DFT results

When RbNiN2 (P4/mmm) is calculated with DFT (r2SCAN), the volume of the conventional unit cell is 84.96 Å³ and the number of formula units Z is 1. When orthorhombic Cd<sub>2</sub>K<sub>2</sub>BP<sub>3</sub> (Cmcm) is calculated with DFT (r2SCAN), the volume of the conventional unit cell (32 atoms) is 874.6 Å³. We ran rVV10 on C5H12N2S (P21/c) (remark: doubtful: two programs disagree under rVV10) and found that its volume of the conventional unit cell (Z = 4) is 698.4 Å³ and its volume per atom is 8.730 Å³. We ran hybrid DFT (HSE06) on monoclinic ZrHf<sub>2</sub>N (C2) and found that its volume of the conventional unit cell is 283.0 Å³, its number of formula units Z is 4 and its volume per atom is 17.69 Å³. We ran DFT (r2SCAN) on trigonal NbTiC (P3m1) and found that its volume of the conventional unit cell is 40.61 Å³ and its number of formula units Z is 1. We ran OFR2 on orthorhombic Bi<sub>2</sub>PtSr (Cmmm) and found that its volume of the conventional unit cell (Z = 2) is 232.4 Å³ and its volume per atom is 29.05 Å³. When triclinic S<sub>2</sub>O<sub>3</sub>F<sub>4</sub> (P-1) is calculated with r2SCAN+D4, the volume of the conventional unit cell is 255.4 Å³, the number of formula units Z is 2 and the volume per atom is 14.19 Å³. We ran DFT (r2SCAN) on Ti4NiCu3 (P4mm) and found that its volume of the conventional unit cell is 111.2 Å³, its number of formula units Z is 1 and its volume per atom is 13.90 Å³. We ran DFT (r2SCAN) on SiC3 (Cc) and found that its volume of the conventional unit cell is 119.0 Å³ and its number of formula units Z is 4. We ran DFT (r2SCAN) on tetragonal GaRh<sub>6</sub>Zr (P4/mmm) and found that its volume of the conventional unit cell is 116.4 Å³, its number of atoms in the cell is 8 and its volume per atom is 14.55 Å³. We ran PET-OMAD-S (machine-learned potential) on cubic Nb<sub>3</sub>Ti (Fm-3m) and found that its volume of the conventional unit cell (16 atoms) is 275.0 Å³ and its volume per atom is 17.19 Å³. When tetragonal CdPt<sub>2</sub>Fe (P4/mmm) is calculated with SOGGA, the volume of the conventional unit cell (4 atoms) is 59.53 Å³. We ran SevenNet-l3i5 (machine-learned potential) on anatase (titania) and found that its volume of the conventional unit cell (12 atoms) is 140.8 Å³. When orthorhombic lead(II) sulfide (Cmcm) is calculated with DFT (LDA), the volume of the conventional unit cell is 194.4 Å³ and the number of formula units Z is 4. We ran DFT (r2SCAN) on cubic SnZnLi<sub>2</sub> (Fm-3m) and found that its volume of the conventional unit cell (Z = 4) is 267.5 Å³. When monoclinic ThTeSeI<sub>2</sub> (C2/m) is calculated with vdW-DF3-opt2, the volume of the conventional unit cell is 748.2 Å³ and the number of atoms in the cell is 20. When orthorhombic Ag<sub>2</sub>CaGeS<sub>4</sub> (I222) is calculated with HISS+SOC, the volume of the conventional unit cell is 352.7 Å³, the number of atoms in the cell is 16 and the volume per atom is 22.04 Å³. We ran PET-MAD-S 1.6 (machine-learned potential) on tetragonal InGa<sub>5</sub>N<sub>6</sub> (P4/mmm) and found that its volume of the conventional unit cell is 120.0 Å³ and its number of atoms in the cell is 12. When In3Al2P2Sb3 (Imm2) is calculated with PET-OMat-S (machine-learned potential), the volume of the conventional unit cell (20 atoms) is 594.5 Å³. We ran hybrid DFT (HSE06) on Na3TaSe4 (I-42m) and found that its volume of the conventional unit cell (Z = 2) is 520.8 Å³. We ran SevenNet-l3i5+D3(BJ) (machine-learned potential) on orthorhombic ScInO<sub>2</sub> (Ima2) and found that its volume of the conventional unit cell (Z = 4) is 269.9 Å³ and its volume per atom is 16.87 Å³. When tetragonal In<sub>4</sub>NiLa<sub>2</sub>Ge<sub>2</sub> (I4/mmm) is calculated with DFT (PBEsol), the volume of the conventional unit cell (18 atoms) is 414.5 Å³. When rock salt lead(II) telluride (Fm-3m) is calculated with hybrid DFT (HSE06), the volume of the conventional unit cell is 276.4 Å³ and the number of formula units Z is 4. When triclinic AgI<sub>2</sub> (P-1) is calculated with r2SCAN+rVV10, the volume of the conventional unit cell (6 atoms) is 211.4 Å³ and the volume per atom is 35.23 Å³. When tetragonal Al<sub>8</sub>Fe<sub>4</sub>Np (I4/mmm) is calculated with DFT (r2SCAN), the volume of the conventional unit cell (Z = 2) is 381.9 Å³. We ran DFT (r2SCAN) on rock-salt BaO (Fm-3m) and found that its volume of the conventional unit cell (Z = 4) is 170.4 Å³. We ran r2SCAN+rVV10 on hexagonal AlCr<sub>3</sub>N<sub>2</sub> (P6<sub>3</sub>/mmc) and found that its volume of the conventional unit cell (12 atoms) is 128.7 Å³ and its volume per atom is 10.72 Å³. When rhombohedral Bi<sub>2</sub>Al<sub>2</sub>Te<sub>3</sub> (R-3m) is calculated with DFT (LDA), the volume of the conventional unit cell (hexagonal axes, Z = 3) is 592.6 Å³. When triclinic Ag<sub>3</sub>AuIn<sub>2</sub>S<sub>6</sub>O<sub>24</sub> (P-1) is calculated with r2SCANh, the volume of the conventional unit cell (Z = 1) is 488.2 Å³ and the volume per atom is 13.56 Å³. We ran DFT (PBE) on cubic AuPtCs<sub>2</sub>O<sub>6</sub> (Fm-3m) and found that its volume of the conventional unit cell is 617.7 Å³ and its number of atoms in the cell is 40. When rhombohedral B<sub>2</sub>NP (R3m) is calculated with DFT (PBEsol), the volume of the conventional unit cell (hexagonal axes) is 104.6 Å³ and the number of formula units Z is 3. We ran DFT (r2SCAN) on triclinic Bi<sub>2</sub>ZnMg<sub>2</sub>CaN<sub>6</sub> (P1) and found that its volume of the conventional unit cell is 181.6 Å³ and its number of atoms in the cell is 12.